Simulation summary

r2SCAN+rVV10 gives Na4Ac3NpS8 (space group R-3m) an n-type DOS effective mass of 0.34 m₀, a 300 K effective density of conduction-band states NC of 4.9e+18 cm^-3, an E(next same-spin CB) − E(lowest CB) of 0.14 eV, an opposite-spin CB edge relative to the overall CB minimum of 0.17 eV, a hole eff. mass of 4.3 m₀ and a density of states effective mass of holes of 7.1 m₀.
DFT (r2SCAN) gives LiBeN2H5F4 (space group Pna21) a max. EO coefficient rij of 1.43 pm/V, a largest product of the cubed refractive index and the Pockels coefficient of 4.11 pm/V and a largest n³r divided by the dielectric constant along the field of 0.71 pm/V.
DFT-PBEsol gives La2Al2Pb3Ge (space group P3m1) (-1.6% uniaxial strain along [11-20]) a lattice parameter a of 4.862 angstrom, a cell length c of 10.86 angstrom, a calculated density of 7.765 g/cm^3, a mean nearest-neighbour (NN) spacing of 2.927 angstrom, a shortest Pb–neighbor distance in the first coordination shell of 2.795 angstrom and a maximum first-shell bond length around lead of 2.869 angstrom.
DFT (r2SCAN) predicts that Al3NiY10 (space group #194) has a magnetic moment per atom of 0.17 Bohr magnetons per atom.
DFT (r2SCAN) gives Ca2PdPtZn (space group Imm2) a spectral reflectance R(λ) at 450 nm of 42 %, a spectral reflectance R(λ) at 550 nm of 47 %, a spectral reflectance R(λ) at 633 nm of 47 % and a spectral reflectance R(λ) at 650 nm of 50 %.
hybrid DFT (HSE06) predicts that H_i in thorium nitride bromide (ThNBr) (space group #129) has a transition level (+/-) above Ev of 2.51 eV and a transition level (+/-) below Ec of 1.11 eV.
DFT (r2SCAN) predicts that 6H-perovskite Ru2Ba3NaO9 has a heat of formation of -2.12 eV atom⁻¹.
DFT (r2SCAN) predicts that MgPtZn (space group Cmcm) has a per-atom electron population of the occupied Pt(5d) states of 9.5, a band center ε_5d − EF of occupied Pt states of -3.35 eV, a per-atom electron population of the occupied Zn(3d) states of 10 and a band center ε_3d − EF of occupied Zn states of -7.59 eV.
r2SCAN+U predicts that Nb2Mn4O9 (space group #9) has a ΔE_hull of 19 meV per atom and a calculated density of 5.21 g/cm^3. Experimentally, Nb2Mn4O9 (P-3c1) has a density of 5.19 g/cm³ (298 K, X-ray density).
r2SCAN+rVV10 shifted to the HSE06 gap gives InBrF (space group #12) a n at 589 nm along the indicatrix axis 26° from the crystallographic c axis of 1.81, an index of refraction for b-polarized light (589 nm) of 2.03 and a refractive index at 589 nm for light polarized at 58° to a of 2.23.
DFT (r2SCAN) predicts that BiPd2Sb (space group #187) has a Pd-site Vzz of -5.07 ×10²¹ V/m², a Pd-site field-gradient asymmetry parameter of 0.00, a Pd quadrupolar coupling magnitude of 80.8 MHz, a highest-frequency Pd NQR line of 24.3 MHz, a Bi-site Vzz of 13.1 ×10²¹ V/m² and a Bi-site field-gradient asymmetry parameter of 0.00.
ωB97X gives AgCsTe (space group #187) a calculated smallest valence-to-conduction band gap at the same k-point of 5.421 eV.
rVV10 predicts that HfSnSSe3 (space group P1) has a lattice parameter a of 6.627 angstrom, a b lattice parameter of 7.232 angstrom and a cell length c of 7.241 angstrom.
DFT (r2SCAN) predicts that Sn2Rh (space group #140) (at 300 kelvin) (remark: metallic, and in good metals electrons carry most of the heat; the lattice part leaves out scattering by electrons, so may be too high) has an electronic thermal conductivity κe at 300 K estimated using the Wiedemann-Franz law of 39 W/(m K), a κL ∥ a (within one 100 nm grain) of 1.9 W/(m K), a phonon thermal conductivity in the b direction inside one 100 nm grain of 1.9 W/(m K) and a κL ∥ c (within one 100 nm grain) of 2.0 W/(m K).
r2SCAN+rVV10 with HSE06 band edges predicts that In_Cd in Cd2Ge2As3P (space group #5) (under the most favorable growth conditions for the defect) has a formation energy ΔEf with the Fermi level at the center of the bandgap of 0.20 eV.
DFT (r2SCAN) gives Rh5Gd8C12 (space group #12) a magnetic moment per atom of 0.00 Bohr magnetons per atom.